Crystal & Space group & Theory & Result & observed \\
\hline
ScRu2 & Fd-3m & PBE & ρ 8.33 g/cm^3; energy of cohesion 6.21 eV per atom; D(E_F) 1.13 per eV per atom & - \\
fcc hafnium & - & PBEsol & ρ 13.78 g/cm^3; ⟨d_NN⟩ 3.122 Å; cell parameter a 4.415 Å; minimum distance from Hf to any other atom 3.122 Å & Hf (hcp, P63/mmc): density = 13.09 g/cm³ (293 K) \\
CaLu3O2N2 & P4/mmm & PBE & ρ 9.67 g/cm^3; energy of cohesion 6.18 eV per atom; D(E_F) 0.15 per eV per atom & - \\
Hg4OF6 & Fd-3m & r²SCAN & ρ 9.11 g/cm^3; formation energy with respect to competing phases 96 meV atom⁻¹; energy of cohesion 2.21 eV per atom & - \\
Li4MoB4 (lithium molybdenum boride) & P-3m1 & r²SCAN & ρ 2.44 g/cm^3; formation energy with respect to competing phases 34 meV atom⁻¹; energy of cohesion 4.33 eV per atom; D(E_F) 0.30 per eV per atom & - \\
B1 yttrium arsenide & - & r²SCAN & ρ 5.51 g/cm^3; energy of cohesion 5.31 eV per atom; D(E_F) 0.08 per eV per atom & density = 5.59 g/cm³ (298 K), cohesive energy = 1043 kJ/mol (heats of formation) \\
Sr3PbO4 (strontium lead oxide) & Pm-3m & r²SCAN & ρ 6.42 g/cm^3; formation energy with respect to competing phases 28 meV atom⁻¹; energy of cohesion 4.96 eV per atom & - \\
La2TeO6 & P-3m1 & PBE & ρ 7.16 g/cm^3; formation energy with respect to competing phases 130 meV atom⁻¹; energy of cohesion 5.66 eV per atom & - \\
intermetallic Zr2Mn3Ni & R-3m & r²SCAN & ρ 7.03 g/cm^3; formation energy with respect to competing phases 0 meV atom⁻¹; energy of cohesion 4.53 eV per atom; D(E_F) 0.55 per eV per atom & - \\
AlCrO3 (aluminum chromium oxide) & R3c & r2SCAN+rVV10 & ρ 4.65 g/cm^3; formation energy with respect to competing phases 25 meV atom⁻¹; energy of cohesion 6.11 eV per atom & - \\
Li3Al2 & R-3m & r2SCAN+rVV10 & ρ 1.54 g/cm^3; formation energy with respect to competing phases -8 meV atom⁻¹; energy of cohesion 2.66 eV per atom; D(E_F) 0.19 per eV per atom & - \\
CaPtRh2O6 & C2/m & r²SCAN & ρ 6.86 g/cm^3; formation energy with respect to competing phases 52 meV atom⁻¹; energy of cohesion 4.90 eV per atom & - \\
MgGa & Cmcm & r²SCAN & ρ 3.95 g/cm^3; formation energy with respect to competing phases -22 meV atom⁻¹; energy of cohesion 2.45 eV per atom; D(E_F) 0.29 per eV per atom & - \\
Nb3IrB3 & Cmcm & PBE & ρ 9.97 g/cm^3; energy of cohesion 7.45 eV per atom; D(E_F) 0.31 per eV per atom & - \\
FeRuZnSi & I-4m2 & r²SCAN & ρ 8.35 g/cm^3; energy of cohesion 4.46 eV per atom; D(E_F) 0.59 per eV per atom & - \\
CsCu2TaSe4 (cesium copper tantalum selenide) & Ama2 & r2SCAN+rVV10 & ρ 5.79 g/cm^3; energy of cohesion 4.41 eV per atom & - \\
intermetallic ZrPtGa & P-62m & r²SCAN & ρ 11.20 g/cm^3; formation energy with respect to competing phases 9 meV atom⁻¹; energy of cohesion 5.81 eV per atom; D(E_F) 0.21 per eV per atom & - \\
AlCH & P4/nmm & r2SCAN+rVV10 & ρ 2.05 g/cm^3; formation energy with respect to competing phases 143 meV atom⁻¹; energy of cohesion 4.70 eV per atom & - \\
K2ReN3 & Cmc21 & PBE & ρ 4.01 g/cm^3; energy of cohesion 4.56 eV per atom & - \\
VFeCo2As2 & Pmn21 & r²SCAN & ρ 8.09 g/cm^3; formation energy with respect to competing phases 143 meV atom⁻¹; energy of cohesion 4.32 eV per atom; D(E_F) 0.63 per eV per atom & - \\
ScCoSi2 (scandium cobalt silicide) & Cmcm & r²SCAN & ρ 4.85 g/cm^3; formation energy with respect to competing phases 19 meV atom⁻¹; energy of cohesion 5.21 eV per atom; D(E_F) 0.24 per eV per atom & - \\
WReAlSi3 (tungsten rhenium aluminum silicide) & P4mm & r²SCAN & ρ 9.90 g/cm^3; energy of cohesion 5.91 eV per atom; D(E_F) 0.08 per eV per atom & - \\
Na2TiBr6 (sodium titanium bromide) & P-31m & r²SCAN & ρ 3.69 g/cm^3; formation energy with respect to competing phases 73 meV atom⁻¹; energy of cohesion 3.14 eV per atom & - \\
intermetallic RhZn13 & C2/m & r²SCAN & ρ 7.93 g/cm^3; formation energy with respect to competing phases -16 meV atom⁻¹; energy of cohesion 1.90 eV per atom; D(E_F) 0.20 per eV per atom & - \\
CoIBr & I2_12_12_1 & r²SCAN & ρ 4.39 g/cm^3; energy of cohesion 2.90 eV per atom & - \\
Fe2OF4 & P-1 & r2SCAN+U & ρ 4.24 g/cm^3; formation energy with respect to competing phases 17 meV atom⁻¹ & - \\
BaBi3O4Te2 & Amm2 & r²SCAN & ρ 7.85 g/cm^3; formation energy with respect to competing phases 35 meV atom⁻¹; energy of cohesion 3.81 eV per atom; D(E_F) 0.28 per eV per atom & - \\
LiMn3O4 (lithium manganese oxide) & Immm & r²SCAN & ρ 4.98 g/cm^3; formation energy with respect to competing phases 23 meV atom⁻¹; energy of cohesion 4.86 eV per atom; D(E_F) 0.15 per eV per atom & - \\
Mn2TaAl & Fm-3m & r²SCAN & ρ 9.10 g/cm^3; formation energy with respect to competing phases 24 meV atom⁻¹; energy of cohesion 4.72 eV per atom; D(E_F) 0.55 per eV per atom & - \\
intermetallic Mg5PbBi2 & I-4m2 & r²SCAN & ρ 5.25 g/cm^3; formation energy with respect to competing phases 4 meV atom⁻¹; energy of cohesion 2.26 eV per atom & - \\
Zr2Nb3Si4 (zirconium niobium silicide) & P4_12_12 & r²SCAN & ρ 6.34 g/cm^3; energy of cohesion 6.41 eV per atom; D(E_F) 0.388 per eV per atom & - \\
Na2Hg(OH)2 & I4/mmm & r2SCAN+rVV10 & ρ 4.49 g/cm^3; formation energy with respect to competing phases 73 meV atom⁻¹; energy of cohesion 3.10 eV per atom & - \\